r²SCAN run on TlBa2BiO6 (C2/m) finished: electric field gradient Vzz at Bi = 2.98 ×10²¹ V/m², quadrupole asymmetry parameter for bismuth = 1, Bi NQCC (absolute value) = 30.4 MHz, highest NQR transition frequency for Bi = 4.63 MHz
r²SCAN run on V-Fe-Al compound V2Fe4Al3 (P-3m1, no. 164) finished: electric field gradient Vzz at V = 1.47 ×10²¹ V/m², quadrupole asymmetry parameter for vanadium = 0.40, V NQCC (absolute value) = 1.85 MHz, highest NQR transition frequency for V = 0.391 MHz
r²SCAN run on Y-Rh-Pd-Ga compound YRh2PdGa4 (R-3m, no. 166) finished: electric field gradient Vzz at Y = 2.17 ×10²¹ V/m², quadrupole asymmetry parameter for yttrium = 0.00
r²SCAN run on V-Mo-Rh compound V3MoRh4 (Pmma, no. 51) finished: electric field gradient Vzz at Mo = -3.75 ×10²¹ V/m², quadrupole asymmetry parameter for molybdenum = 0.21, Mo NQCC (absolute value) = 2.00 MHz, highest NQR transition frequency for Mo = 0.593 MHz
r²SCAN run on Sr2Pd4CuSi3 (P-4m2) finished: electric field gradient Vzz at Sr = -1.37 ×10²¹ V/m², quadrupole asymmetry parameter for strontium = 0.44, Sr NQCC (absolute value) = 10.1 MHz, highest NQR transition frequency for Sr = 1.66 MHz, electric field gradient Vzz at Cu = 2.30 ×10²¹ V/m², quadrupole asymmetry parameter for copper = 0.00
r2SCAN+U run on TlBa2LaCu2O7 (Pmm2, no. 25) finished: electric field gradient Vzz at Tl = -40.6 ×10²¹ V/m², quadrupole asymmetry parameter for thallium = 0.82, electric field gradient Vzz at Ba = -6.50 ×10²¹ V/m², quadrupole asymmetry parameter for barium = 0.15, Ba NQCC (absolute value) = 37.1 MHz, highest NQR transition frequency for Ba = 18.6 MHz
r2SCAN+U+rVV10 run on CsSrCu2Cl6 (cesium strontium copper chloride) (P-1, no. 2) finished: electric field gradient Vzz at Cs = 3.12 ×10²¹ V/m², quadrupole asymmetry parameter for cesium = 0.89, Cs NQCC (absolute value) = 0.259 MHz, highest NQR transition frequency for Cs = 0.051 MHz, electric field gradient Vzz at Sr = -1.49 ×10²¹ V/m², quadrupole asymmetry parameter for strontium = 0.56
r2SCAN+rVV10 run on KDyMnSe3 (potassium dysprosium manganese selenide) (Cmcm, no. 63) finished: electric field gradient Vzz at K = -0.125 ×10²¹ V/m², quadrupole asymmetry parameter for potassium = 0.29, K NQCC (absolute value) = 0.182 MHz, highest NQR transition frequency for K = 0.092 MHz, electric field gradient Vzz at Mn = -3.10 ×10²¹ V/m², quadrupole asymmetry parameter for manganese = 0.07
r²SCAN run on Rh6In2C (rhodium indium carbide) (Fm-3m, no. 225) finished: electric field gradient Vzz at Rh = -0.87 ×10²¹ V/m², quadrupole asymmetry parameter for rhodium = 0.00, electric field gradient Vzz at In = 0.00 ×10²¹ V/m², electric field gradient Vzz at C = 0.00 ×10²¹ V/m²
r2SCAN+rVV10 run on Sr2C2At (C2/c, no. 15) finished: electric field gradient Vzz at At = 15.4 ×10²¹ V/m², quadrupole asymmetry parameter for astatine = 0.55
r²SCAN run on Ti-Ta-Nb compound TiTa5Nb2 (I4/mmm, no. 139) finished: electric field gradient Vzz at Nb = 2.08 ×10²¹ V/m², quadrupole asymmetry parameter for niobium = 0.25, Nb NQCC (absolute value) = 16.1 MHz, highest NQR transition frequency for Nb = 2.67 MHz
r²SCAN run on AgC4PN4F2 (Pbcm, no. 57) finished: electric field gradient Vzz at Ag = -3.62 ×10²¹ V/m², quadrupole asymmetry parameter for silver = 0.28, electric field gradient Vzz at P = -1.49 ×10²¹ V/m², quadrupole asymmetry parameter for phosphorus = 0.65, electric field gradient Vzz at F = 17.9 ×10²¹ V/m², quadrupole asymmetry parameter for fluorine = 0.12
r2SCAN+rVV10 run on CaAsI (P2_1/m, no. 11) finished: electric field gradient Vzz at Ca = -0.49 ×10²¹ V/m², Ca NQCC (absolute value) = 0.483 MHz, highest NQR transition frequency for Ca = 0.102 MHz, electric field gradient Vzz at As = -35.8 ×10²¹ V/m², quadrupole asymmetry parameter for arsenic = 0.24
r²SCAN run on Pr-Ru-Al compound PrRu2Al10 (Cmcm, no. 63) finished: electric field gradient Vzz at Ru = 2.32 ×10²¹ V/m², quadrupole asymmetry parameter for ruthenium = 0.24, Ru NQCC (absolute value) = 25.8 MHz, highest NQR transition frequency for Ru = 7.65 MHz
r²SCAN run on Cd2Si(P2O7)2 (C2/c, no. 15) finished: electric field gradient Vzz at Cd = -8.48 ×10²¹ V/m², quadrupole asymmetry parameter for cadmium = 0.12, electric field gradient Vzz at Si = -1.08 ×10²¹ V/m², quadrupole asymmetry parameter for silicon = 0.80
r2SCAN+U+rVV10 run on CaCr2F12 (calcium chromium fluoride) (P-1, no. 2) finished: electric field gradient Vzz at Ca = -1.55 ×10²¹ V/m², quadrupole asymmetry parameter for calcium = 0.95, Ca NQCC (absolute value) = 1.53 MHz, highest NQR transition frequency for Ca = 0.297 MHz, electric field gradient Vzz at Cr = 10.2 ×10²¹ V/m², quadrupole asymmetry parameter for chromium = 0.64
r²SCAN run on Sr4PdPt3 (Pmm2) finished: electric field gradient Vzz at Pd = 7.47 ×10²¹ V/m², quadrupole asymmetry parameter for palladium = 0.39, Pd NQCC (absolute value) = 119 MHz, highest NQR transition frequency for Pd = 34.8 MHz
r²SCAN run on Mo-Re-Be compound Mo3ReBe8 (P3m1, no. 156) finished: electric field gradient Vzz at Re = -3.23 ×10²¹ V/m², quadrupole asymmetry parameter for rhenium = 0.00, Re NQCC (absolute value) = 151 MHz, highest NQR transition frequency for Re = 45.4 MHz
r2SCAN+rVV10 run on Sr7SnP6 (Ibam) finished: electric field gradient Vzz at Sn = 8.61 ×10²¹ V/m², quadrupole asymmetry parameter for tin = 0.29
r2SCAN+rVV10 run on C16H28N2O16S2 (P-1, no. 2) finished: electric field gradient Vzz at N = 2.77 ×10²¹ V/m², quadrupole asymmetry parameter for nitrogen = 0.09, N NQCC (absolute value) = 1.37 MHz, highest NQR transition frequency for N = 1.06 MHz, electric field gradient Vzz at S = -1.53 ×10²¹ V/m², quadrupole asymmetry parameter for sulfur = 0.63
r²SCAN run on Y-Mg-Ru compound Y4Mg3Ru (P4/mmm, no. 123) finished: electric field gradient Vzz at Ru = 0.70 ×10²¹ V/m², quadrupole asymmetry parameter for ruthenium = 0.00, Ru NQCC (absolute value) = 7.73 MHz, highest NQR transition frequency for Ru = 2.32 MHz
r2SCAN+rVV10 run on Co2PdTa4Se12 (cobalt palladium tantalum selenide) (C2/m, no. 12) finished: electric field gradient Vzz at Co = -6.25 ×10²¹ V/m², quadrupole asymmetry parameter for cobalt = 0.33, Co NQCC (absolute value) = 63.5 MHz, highest NQR transition frequency for Co = 13.4 MHz
r²SCAN run on KLaTi2O6 (potassium lanthanum titanium oxide) (C2/c, no. 15) finished: electric field gradient Vzz at K = 2.08 ×10²¹ V/m², quadrupole asymmetry parameter for potassium = 0.29, K NQCC (absolute value) = 3.04 MHz, highest NQR transition frequency for K = 1.54 MHz, electric field gradient Vzz at La = -3.85 ×10²¹ V/m², quadrupole asymmetry parameter for lanthanum = 0.67
r²SCAN run on Y-Rh-Pt compound Y2RhPt (Amm2, no. 38) finished: electric field gradient Vzz at Rh = 3.76 ×10²¹ V/m², quadrupole asymmetry parameter for rhodium = 0.42
r2SCAN+U+rVV10 run on CdMnInBr5 (C2/c) finished: electric field gradient Vzz at In = 5.35 ×10²¹ V/m², quadrupole asymmetry parameter for indium = 0.15, In NQCC (absolute value) = 99.8 MHz, highest NQR transition frequency for In = 16.6 MHz
r2SCAN+rVV10 run on La3AgN (lanthanum silver nitride) (Pnma, no. 62) finished: electric field gradient Vzz at Ag = 0.70 ×10²¹ V/m², quadrupole asymmetry parameter for silver = 0.85, electric field gradient Vzz at N = -0.73 ×10²¹ V/m², quadrupole asymmetry parameter for nitrogen = 0.08, N NQCC (absolute value) = 0.361 MHz, highest NQR transition frequency for N = 0.278 MHz
r2SCAN+rVV10 run on Sr2AgAs2 (strontium silver arsenide) (C2/m, no. 12) finished: electric field gradient Vzz at Ag = 18.0 ×10²¹ V/m², quadrupole asymmetry parameter for silver = 0.29
r²SCAN run on AmMgH4 (americium magnesium hydride) (Cmc2_1, no. 36) finished: electric field gradient Vzz at Mg = -1.09 ×10²¹ V/m², quadrupole asymmetry parameter for magnesium = 0.49, Mg NQCC (absolute value) = 5.25 MHz, highest NQR transition frequency for Mg = 1.51 MHz
r2SCAN+U run on Zn3Fe2O7 (zinc iron oxide) (Cmc2_1, no. 36) finished: electric field gradient Vzz at Fe = -4.49 ×10²¹ V/m², quadrupole asymmetry parameter for iron = 0.58
r²SCAN run on RbK2NpO5 (rubidium potassium neptunium oxide) (Immm, no. 71) finished: electric field gradient Vzz at Rb = 7.54 ×10²¹ V/m², quadrupole asymmetry parameter for rubidium = 0.17, Rb NQCC (absolute value) = 24.3 MHz, highest NQR transition frequency for Rb = 12.2 MHz, electric field gradient Vzz at K = -2.52 ×10²¹ V/m², quadrupole asymmetry parameter for potassium = 0.43
r²SCAN run on ZrCuAu (P-6m2) finished: electric field gradient Vzz at Zr = 4.13 ×10²¹ V/m², quadrupole asymmetry parameter for zirconium = 0.00, Zr NQCC (absolute value) = 17.6 MHz, highest NQR transition frequency for Zr = 5.27 MHz, electric field gradient Vzz at Cu = 6.54 ×10²¹ V/m², quadrupole asymmetry parameter for copper = 0.00
r2SCAN+U run on La2CoMnO6 (lanthanum cobalt manganese oxide) (C2/m, no. 12) finished: electric field gradient Vzz at La = -9.54 ×10²¹ V/m², quadrupole asymmetry parameter for lanthanum = 0.78, La NQCC (absolute value) = 47.5 MHz, highest NQR transition frequency for La = 9.52 MHz, electric field gradient Vzz at Co = 10.6 ×10²¹ V/m², quadrupole asymmetry parameter for cobalt = 0.20